Computed values

| Compound | Symmetry | Case | Functional | Remark | Result | experiment |
|---|---|---|---|---|---|---|
| W3Fe5 | P4/mmm | at 4.5 GPa | MACE-MPA-0 (machine-learned potential) | - | lowest zone-centre optic mode frequency (negative when imaginary) 68.11 cm-1 | - |
| Ba1 Cu1 Sn3 | I4mm | -1% biaxial strain in the (100) plane | PBEsol | - | lowest zone-centre optic mode frequency (negative when imaginary) 65.64 cm-1 | - |
| fluorite-type BaF2 | - | - | r²SCAN | - | E_form -4.18 eV per atom | formation enthalpy = -287 kcal/mol (fluorite type, 298 K) |
| CsTa(PO4)2 | C2/m | - | r²SCAN | without LO-TO splitting | highest-frequency Γ mode without LO–TO splitting 1291 cm-1 | - |
| h-BN | - | boron vacancy | HSE06 | v_B(-3) may not be converged; v_B can rearrange into a lower defect; shallow levels aren't counted | lower limit of the stable charge-state range -3 e | - |
| Li2 O4 U1 | Pnma | p-type conduction | HSE06 + SOC | The holes are so heavy that they may hop rather than move in bands, which the calculation assumes | Seebeck coefficient at 300 K and a carrier concentration of 1e+18 cm⁻³ 738 μV K⁻¹; Seebeck coefficient at 300 K and a carrier concentration of 1e+19 cm⁻³ 540 μV K⁻¹; Seebeck coefficient at 300 K and a carrier concentration of 1e+20 cm⁻³ 341 μV K⁻¹; Seebeck coefficient at 300 K and a carrier concentration of 1e+21 cm⁻³ 145 μV K⁻¹ | - |
| D019 Fe3Sn | - | (0001) surface, Fe3Sn-terminated, with Fe3Sn beneath | r²SCAN | - | E_surf 1.51 J m-2 | - |
| Cl6 Cs2 Ir1 K1 | Fm-3m | - | r2SCAN+rVV10 | - | EFG tensor eigenvalue Vzz for Cs 0.00 ×10²¹ V/m²; EFG tensor eigenvalue Vzz for K 0.00 ×10²¹ V/m²; EFG tensor eigenvalue Vzz for Ir 0.00 ×10²¹ V/m²; EFG tensor eigenvalue Vzz for Cl 18.7 ×10²¹ V/m²; EFG asymmetry parameter η at the Cl site 0.00; magnitude of e²qQ/h at the Cl site 37.0 MHz | - |
| WSi2O6 | C2/c | - | r2SCAN+U, with HSE06's ε∞ | - | highest zone-centre phonon wavenumber with the longitudinal-optical (LO) correction 1217 cm-1; Δn(0) 0.48 | - |
| Ca2 Cu1 Zn1 | R3m | - | r2SCAN+rVV10 | - | EFG tensor eigenvalue Vzz for Cu 3.63 ×10²¹ V/m²; EFG asymmetry parameter η at the Cu site 0.00; magnitude of e²qQ/h at the Cu site 19.3 MHz; highest pure quadrupole resonance frequency of copper 9.65 MHz; EFG tensor eigenvalue Vzz for Zn 5.83 ×10²¹ V/m²; EFG asymmetry parameter η at the Zn site 0.00 | - |
| Ba3 Pd4 Zn2 | C2/m | - | r²SCAN | - | volume 25.9 Å³/atom | - |
| ordered CdTe0.25S0.75 | R3m | p-type conduction | r2SCAN + SOC | The undoped crystal's own electrons and holes change the coefficient by 10 μV/K or more up to 10¹⁹ per cm³ at 300 K, up to 10¹⁹ at 600 K and up to 10²⁰ at 900 K, and the second set's often at heavier doping and lower temperature too. Those values, of which some even have their sign reversed, hang on the gap, and on giving electrons and holes the same relaxation time. r2SCAN usually makes a gap too narrow. HSE06 gives these bands a gap of 0.37 eV | maximum S²σ/τ at 900 K for abs(S) ≥ 100 μV/K 5.9 ×10¹⁰ W/(m K² s) | - |
| C15H17NO2 | P-1 | - | r2SCAN+rVV10 | - | effective mass of holes in a direction inclined at 4° to [110] 3.8 mₑ; effective mass of holes in a direction inclined at 4° to [1−10] 48 mₑ | - |
| Cd2 Cs2 S2 Se1 | C2/m | - | r2SCAN + SOC | - | valence-band spin-splitting energy 0.00 meV; valence-band spin-splitting constant 0.00 eV Å; conduction band spin-splitting energy 0.00 meV; k-linear conduction-band spin-splitting coefficient 0.00 eV Å | - |
| CdSnSbAs | R3m | - | r2SCAN+rVV10 | - | imaginary part of the interband dielectric function at 3 eV 15; imaginary part of the interband dielectric function at 5 eV 8.8 | - |
| defect chalcopyrite ZnGa2Se4 | I-4 | praseodymium substitutional on zinc, in the growth that favours it most | r2SCAN with HSE06 band edges | - | ΔEf(q = +1) with the Fermi energy at the VBM 0.49 eV; ΔEf(q = 0) with the Fermi energy at the VBM 2.95 eV; ΔEf(q = -1) with the Fermi energy at the VBM 5.20 eV | - |
| AlCmO3 | R-3c | at 300 K | r²SCAN | - | median MFP of heat-carrying phonons 4.7 nm; median vg of heat-carrying phonons 3.0 km s⁻¹; thermal-conductivity-weighted median phonon lifetime 3.7 ps | - |
| Nb2O5 | C2 | holes | r2SCAN + SOC | - | maximum PF/τ at 300 K 8.0 ×10¹⁰ W/(m K² s); maximum PF/τ at 600 K 25 ×10¹⁰ W/(m K² s); maximum PF/τ at 900 K 45 ×10¹⁰ W/(m K² s) | - |
| Ag1 Al2 Ba1 | Cmcm | - | r²SCAN | metallic, and in good metals electrons carry most of the heat | bulk/shear modulus ratio 1.91; longitudinal speed of sound 4.04 km s⁻¹; S-wave velocity VS 2.25 km s⁻¹; vm 2.50 km s⁻¹; Debye temperature θD 251 K; minimal lattice thermal conductivity (k_min) 0.54 W/m-K | - |
| Ca2TiSnSi2O10 | P-1 | Al on Ti's site | r2SCAN with HSE06 band edges | - | (0/−) level relative to the valence band maximum 1.94 eV; (0/−) level's depth below the conduction band minimum 3.10 eV | - |
| Ga1 Li2 Mg2 O6 Tl1 | C2 | +1.5% biaxial strain in the (001) plane | PBEsol | - | lowest zone-centre optic mode frequency (negative when imaginary) 123.0 cm-1; average high-frequency dielectric constant 4.515; directionally averaged long-wavelength refractive index 2.125 | - |
| AgCdAlTe3 | Cm | Cd vacancy | r2SCAN+rVV10 with HSE06 band edges | further charges may be stable | no-phonon line energy for electron trapping by the defect in charge state -1 0.90 eV; lattice relaxation energy for electron capture by the -1 charge state 0.08 eV; luminescence band maximum for radiative capture of an electron by the defect with charge -1 0.82 eV; emission linewidth at 300 K for electron capture by the -1 charge state 0.15 eV | - |
| F6 Fe1 Sc1 | R-3 | - | r2SCAN+U | - | hull distance 8 meV atom⁻¹; calculated density 3.18 g/cc | - |
| monoclinic Ga2O3 | - | -1.6% uniaxial strain along [100] | r²SCAN | without LO-TO splitting | highest-frequency Γ mode without LO–TO splitting 763 cm-1 | unstrained Ga2O3 (β, C2/m): highest zone-centre phonon = 763 cm⁻¹ (298 K, Ag(10), highest Raman-active mode) |